DFT results

PBEsol gives TaMo2 (I4/mmm) an elastic stiffness constant C13 of 165.1 GPa, an elastic stiffness constant C33 of 435.9 GPa, an elastic stiffness constant C44 of 103.0 GPa, an intraband plasma frequency ω_p (isotropic average) of 7.179 eV, an ω_p (basal plane) of 7.386 eV and an unscreened plasma frequency along c of 6.746 eV.
r2SCAN+D4 gives InAlPAs (#25) a mean atomic volume of 23.9 Å3/atom.